Computed values

ZrSnS4 (I-4) was studied in PET-OMat-S (machine-learned potential), where its unit-cell volume (12 atoms) equals 380.8 Å³. Within HISS, Pd5AuAg2 (P2/m) is found to have a unit cell volume (Z = 1) of 126.9 Å³ and a volume per atom of 15.87 Å³. Within GFN1-xTB (tight binding), Sn6SiC (P3m1) is found to have a cell volume of 211.1 Å³ and a number of formula units Z of 1. Within r2SCAN, Ba2MgO3 (P-3m1) is found to have a unit-cell volume of 101.2 Å³ and a number of formula units Z of 1.